{"compound": "Ti5IrPt4", "space_group": "No. 123", "method": "r2SCAN", "titanium 3d density of states at the Fermi energy per eV per titanium atom": 0.90, "iridium 5d density of states at the Fermi energy per eV per iridium atom": 0.27, "platinum 5d density of states at the Fermi energy per eV per platinum atom": 0.21}
{"compound": "Hf2V3Ir", "space_group": "No. 166", "method": "r2SCAN", "hafnium 5d density of states at the Fermi energy per eV per hafnium atom": 0.21, "vanadium 3d density of states at the Fermi energy per eV per vanadium atom": 0.53, "iridium 5d density of states at the Fermi energy per eV per iridium atom": 0.14}
{"compound": "CoNi4Pt3", "space_group": "No. 12", "method": "r2SCAN", "cobalt 3d density of states at the Fermi energy per eV per cobalt atom": 0.80, "nickel 3d density of states at the Fermi energy per eV per nickel atom": 0.73, "platinum 5d density of states at the Fermi energy per eV per platinum atom": 0.46}
{"compound": "ZnIn8Sn2", "space_group": "No. 12", "method": "r2SCAN", "zinc 3d density of states at the Fermi energy per eV per zinc atom": 0.006, "indium 5s density of states at the Fermi energy per eV per indium atom": 0.11, "indium 5p density of states at the Fermi energy per eV per indium atom": 0.28, "tin 5s density of states at the Fermi energy per eV per tin atom": 0.073, "tin 5p density of states at the Fermi energy per eV per tin atom": 0.35}
{"compound": "LiPt2CdGa2", "space_group": "No. 164", "method": "r2SCAN", "platinum 5d density of states at the Fermi energy per eV per platinum atom": 0.21, "cadmium 4d density of states at the Fermi energy per eV per cadmium atom": 0.012, "gallium 4s density of states at the Fermi energy per eV per gallium atom": 0.074, "gallium 4p density of states at the Fermi energy per eV per gallium atom": 0.37}
{"compound": "SrGaSn", "space_group": "No. 156", "method": "r2SCAN", "strontium 4d density of states at the Fermi energy per eV per strontium atom": 0.47, "gallium 4s density of states at the Fermi energy per eV per gallium atom": 0.039, "gallium 4p density of states at the Fermi energy per eV per gallium atom": 0.27, "tin 5s density of states at the Fermi energy per eV per tin atom": 0.013, "tin 5p density of states at the Fermi energy per eV per tin atom": 0.27}
{"compound": "Ti3CrIr2", "space_group": "No. 65", "method": "r2SCAN", "titanium 3d density of states at the Fermi energy per eV per titanium atom": 0.22, "chromium 3d density of states at the Fermi energy per eV per chromium atom": 0.39, "iridium 5d density of states at the Fermi energy per eV per iridium atom": 0.092}
{"compound": "Sr3Cu2In4", "space_group": "No. 12", "method": "r2SCAN", "strontium 4d density of states at the Fermi energy per eV per strontium atom": 0.43, "copper 3d density of states at the Fermi energy per eV per copper atom": 0.095, "indium 5s density of states at the Fermi energy per eV per indium atom": 0.027, "indium 5p density of states at the Fermi energy per eV per indium atom": 0.61}
{"compound": "ZnGaAl", "space_group": "Amm2", "method": "r2SCAN", "zinc 3d density of states at the Fermi energy per eV per zinc atom": 0.011, "gallium 4s density of states at the Fermi energy per eV per gallium atom": 0.093, "gallium 4p density of states at the Fermi energy per eV per gallium atom": 0.34, "aluminum 3p density of states at the Fermi energy per eV per aluminum atom": 0.22}
{"compound": "Ta2RhPt6", "space_group": "No. 12", "method": "r2SCAN", "tantalum 5d density of states at the Fermi energy per eV per tantalum atom": 0.35, "rhodium 4d density of states at the Fermi energy per eV per rhodium atom": 0.62, "platinum 5d density of states at the Fermi energy per eV per platinum atom": 0.39}
{"compound": "ZrCuZn", "space_group": "No. 194", "method": "r2SCAN", "zirconium 4d density of states at the Fermi energy per eV per zirconium atom": 0.98, "copper 3d density of states at the Fermi energy per eV per copper atom": 0.12, "zinc 3d density of states at the Fermi energy per eV per zinc atom": 0.015}
{"compound": "Au2InGeTe4", "space_group": "No. 82", "method": "r²SCAN+rVV10", "gold 5d density of states at the Fermi energy per eV per gold atom": 0.16, "indium 5s density of states at the Fermi energy per eV per indium atom": 0.022, "indium 5p density of states at the Fermi energy per eV per indium atom": 0.093, "germanium 4s density of states at the Fermi energy per eV per germanium atom": 0.59, "germanium 4p density of states at the Fermi energy per eV per germanium atom": 0.066, "tellurium 5s density of states at the Fermi energy per eV per tellurium atom": 0.019}
{"compound": "CaAu4As", "space_group": "No. 216", "method": "r2SCAN", "calcium 3d density of states at the Fermi energy per eV per calcium atom": 0.19, "gold 5d density of states at the Fermi energy per eV per gold atom": 0.075, "arsenic 4s density of states at the Fermi energy per eV per arsenic atom": 0.053, "arsenic 4p density of states at the Fermi energy per eV per arsenic atom": 0.95}
{"compound": "CeAu4Si2", "space_group": "Cmmm", "method": "r2SCAN", "cerium 5d density of states at the Fermi energy per eV per cerium atom": 0.38, "cerium 4f density of states at the Fermi energy per eV per cerium atom": 0.56, "gold 5d density of states at the Fermi energy per eV per gold atom": 0.077, "silicon 3p density of states at the Fermi energy per eV per silicon atom": 0.24}
{"compound": "Ni8Ir2Zn", "space_group": "No. 12", "method": "r2SCAN", "nickel 3d density of states at the Fermi energy per eV per nickel atom": 0.99, "iridium 5d density of states at the Fermi energy per eV per iridium atom": 0.94, "zinc 3d density of states at the Fermi energy per eV per zinc atom": 0.014}
{"compound": "Li8LuO6", "space_group": "No. 148", "method": "r2SCAN", "lutetium 5d density of states at the Fermi energy per eV per lutetium atom": 0.016, "lutetium 4f density of states at the Fermi energy per eV per lutetium atom": 0.79, "oxygen 2p density of states at the Fermi energy per eV per oxygen atom": 0.95}